Computed values

formula & symmetry & functional & result \\
\hline
K2SbBr5 & C2 & r²SCAN+rVV10 & electron mass (along b) 0.15 m_e; electron mass (along c) 19 m_e \\
W₃Te₂Se₄ & P6̄m2, No. 187 & r²SCAN+rVV10 & electron mass (in the ab plane) 0.32 m_e \\
Tl₂Cr₂SnS₆ & P3̄1m, No. 162 & DFT-r2SCAN & electron mass (in the ab plane) 0.54 m_e; electron mass (along c) 0.45 m_e \\
NH₄H₂PO₃ & P2₁/c, No. 14 & r²SCAN+rVV10 & electron mass (at 4° from [10−1]) 1.4 m_e; electron mass (at 18° from [101]) 3.7 m_e; electron mass (along b) 4.2 m_e \\
BaPb₂BrF₅ & P4/nmm, No. 129 & DFT-r2SCAN & electron mass (in the ab plane) 0.53 m_e; electron mass (along c) 0.48 m_e \\
CoAl2TeO8 & Cmmm & r²SCAN+U & electron mass (along a) 1.5 m_e; electron mass (along b) 3.3 m_e; electron mass (along c) 14 m_e \\
CsGaAl₂Cl₈ & R3̄, No. 148 & r²SCAN+rVV10 & electron mass (in the ab plane) 0.67 m_e; electron mass (along c) 1.1 m_e \\
K2ScPuS4 & P2/m & r²SCAN+rVV10 & electron mass (along b) 5.3 m_e; electron mass (along a) 8.8 m_e \\
Cs₂AgNp₃S₈ & P1, No. 1 & r²SCAN+rVV10 & electron mass (at 13° from [110]) 2.0 m_e; electron mass (at 18° from b) 6.5 m_e \\
Fr2NaGaF6 & R-3m & DFT-r2SCAN & electron mass (in the ab plane) 0.43 m_e; electron mass (along c) 0.42 m_e \\
C₁₀H₁₀N₄O₆Zn & P2₁/c, No. 14 & r²SCAN+rVV10 & electron mass (at 18° from c) 1.8 m_e; electron mass (at 18° from the normal to the bc plane) 3.2 m_e; electron mass (along b) 4.9 m_e \\
AuInF₆ & P4₁2₁2, No. 92 & DFT-r2SCAN & electron mass (in the ab plane) 30 m_e; electron mass (along c) 37 m_e \\
Cu2WSe4 & I-42m & r²SCAN+rVV10 & electron mass (in the ab plane) 1.4 m_e; electron mass (along c) 3.2 m_e \\
BaLaAgSe₂S & Cmcm, No. 63 & r²SCAN+rVV10 & electron mass (along a) 0.50 m_e; electron mass (along b) 0.77 m_e; electron mass (along c) 1.0 m_e \\